{"formula": "RbK2GdNb2O8", "sg": "P-3m1", "xc": "r2SCAN", "mean Rb Bader volume [Å³]": 26.9, "mean K Bader volume [Å³]": 19.5, "mean Gd Bader volume [Å³]": 14.6, "mean Nb Bader volume [Å³]": 11.7, "mean O Bader volume [Å³]": 18.8}
{"formula": "CoRuSe4", "sg": "P21/c", "xc": "r2SCAN", "first-neighbor distance r(Se–Se) [Å]": 2.42, "distance between the nearest cobalt and selenium atoms [Å]": 2.44, "distance between the nearest ruthenium and selenium atoms [Å]": 2.48}
{"formula": "YNiAl2", "sg": "Cmmm", "xc": "r2SCAN", "mean Bader charge on yttrium atoms [e]": 1.65, "mean Bader charge on nickel atoms [e]": -2.63, "mean Bader charge on aluminum atoms [e]": 0.49}
{"formula": "Ti6RuTe2", "sg": "P-62m", "xc": "r2SCAN", "distance between the nearest titanium and ruthenium atoms [Å]": 2.50, "distance between the nearest titanium and tellurium atoms [Å]": 2.81}
{"formula": "yttrium orthoborate", "sg": "Cmcm", "case": "electron carriers", "xc": "HSE06 + SOC", "Seebeck coefficient at 600 K and a carrier concentration of 1e+18 cm⁻³ [μV/K]": -725, "Seebeck coefficient at 600 K and a carrier concentration of 1e+19 cm⁻³ [μV/K]": -526, "Seebeck coefficient at 600 K and a carrier concentration of 1e+20 cm⁻³ [μV/K]": -329, "Seebeck coefficient at 600 K and a carrier concentration of 1e+21 cm⁻³ [μV/K]": -143}
{"formula": "MnAu5", "sg": "Cmmm", "xc": "r2SCAN", "elastic modulus c11 [GPa]": 166, "elastic modulus c12 [GPa]": 128, "elastic modulus c13 [GPa]": 134, "elastic modulus c22 [GPa]": 164, "elastic modulus c23 [GPa]": 134, "elastic modulus c33 [GPa]": 163}
{"formula": "tetragonal BaMoO4(001) covered by cubic SrTiO3(100)", "xc": "r²SCAN+rVV10", "interface separation energy [J/m2]": 1.19, "shortest nearest-neighbour distance across the interface [Å]": 2.18, "interface dipole [eV]": 0.731}
{"formula": "cubic CdSe(110) covered by cubic Ti3AlC(100)", "xc": "r²SCAN+rVV10", "shortest nearest-neighbour distance across the interface [Å]": 2.35, "interface dipole [eV]": 0.08}
{"formula": "Y6P5S", "sg": "C2/m", "xc": "r2SCAN", "remark": "metallic, and in good metals electrons carry most of the heat", "Pugh's ductility index (B/G)": 1.40, "longitudinal speed of sound [km s⁻¹]": 6.39, "sound velocity vT (shear mode) [km s⁻¹]": 3.87, "mean sound velocity vm [km s⁻¹]": 4.27, "Debye temperature θD [K]": 450, "minimum lattice contribution to the thermal conductivity [W m-1 K-1]": 0.98}
{"formula": "Tl2GeCl5Br", "sg": "I4mm", "xc": "PET-OMAD-S (machine-learned potential)", "bulk modulus B0 [GPa]": 18}
{"formula": "cubic GaP(110) covered by cubic Th3Sb4(110)", "xc": "r²SCAN+rVV10", "interface separation energy [J/m2]": 1.05, "shortest nearest-neighbour distance across the interface [Å]": 2.49, "interface dipole [eV]": -0.47}
{"formula": "Ga2TiO5", "sg": "P21", "case": "electron carriers", "xc": "r²SCAN + SOC", "Seebeck coefficient at room temperature and a carrier concentration of 1e+18 cm⁻³ [μV/K]": -614, "Seebeck coefficient at room temperature and a carrier concentration of 1e+19 cm⁻³ [μV/K]": -417, "Seebeck coefficient at room temperature and a carrier concentration of 1e+20 cm⁻³ [μV/K]": -226, "Seebeck coefficient at room temperature and a carrier concentration of 1e+21 cm⁻³ [μV/K]": -73}